Calculated properties

We ran DFT-r2SCAN on K2HfClBr5 (I4mm) and found that its cell volume V (Z = 2) is 582.3 Å³ and its volume per atom is 32.35 Å³.
When thallium lutetium yttrium oxide (Tl2LuYO4) (P2/m) is calculated with HSE06+D3, the cell volume V is 261.0 Å³ and the number of atoms in the cell is 16.
We ran r²SCAN+rVV10 on vanadium selenide (VSe5) (Cmcm) and found that its cell volume V (24 atoms) is 572.6 Å³.
When WMo3Se2Te6 (Cm) is calculated with rev-vdW-DF2, the cell volume V is 582.6 Å³ and the number of atoms in the cell is 24.